Computed values

r²SCAN+rVV10 with HSE06 band edges gives Te on Cd's site in HgCd3Te4 in P-43m (in the growth that favours it most) (remark: further charges may be stable) a formation energy with the Fermi level at midgap of 1.49 eV. r²SCAN with HSE06 band edges predicts that V on Ge's site in Sr2Ge3O8 in C2/m (site 4h at 0 0.26 0.5, in the growth that favours it most) has a formation energy with the Fermi level at midgap of 0.19 eV. r²SCAN+rVV10 with HSE06 band edges gives a missing Te atom in ScYRb2Te4 in P2/m (site 2n at 0.28 0.5 0.31, in the growth that favours it most) (remark: further charges may be stable) a formation energy with the Fermi level at midgap of 0.69 eV. r²SCAN with HSE06 band edges gives interstitial H in wolframite-type ScTaO4 in P2/c (in the growth that favours it most) (remark: further charges may be stable) a formation energy with the Fermi level at midgap of 0.54 eV. r²SCAN with HSE06 band edges gives interstitial O in BaTe4O9 in C2/c (in the growth that favours it most) (remark: further charges may be stable) a formation energy with the Fermi level at midgap of 1.13 eV. r²SCAN with HSE06 band edges predicts that a missing Cd atom in ordered Mg0.75Cd0.125Zn0.125O in P4/mmm (in the growth that favours it most) (remark: further charges may be stable) has a formation energy with the Fermi level at midgap of -0.74 eV. r²SCAN with HSE06 band edges gives Se incorporated on the Te sublattice in marcasite-type OsTe2 (in the growth that favours it most) a formation energy with the Fermi level at midgap of 0.31 eV. r²SCAN+rVV10 with HSE06 band edges predicts that Tm on Bi's site in Bi2MgSe4 in R-3m (in the growth that favours it most) has a formation energy with the Fermi level at midgap of 0.24 eV. r²SCAN+rVV10 with HSE06 band edges gives F incorporated on the Te sublattice in MgTe in F-43m (in the growth that favours it most) a formation energy with the Fermi level at midgap of 1.63 eV. r²SCAN+rVV10 with HSE06 band edges gives an Ag-on-Hg antisite defect in HgAg2I4 in P-42m (in equilibrium with the phases into which the crystal would decompose) (remark: further charges may be stable) a formation energy with the Fermi level at midgap of 0.38 eV. r²SCAN+rVV10 with HSE06 band edges gives N incorporated on the Se sublattice in ordered CdTe0.5Se0.5 in I-42d (in the growth that favours it most) a formation energy with the Fermi level at midgap of 2.79 eV. r²SCAN+rVV10 with HSE06 band edges gives Sn incorporated on the Bi sublattice in Bi2OS2 in P4/nmm (site 2c at 0.25 0.25 0.63, in the growth that favours it most) a formation energy with the Fermi level at midgap of 1.26 eV.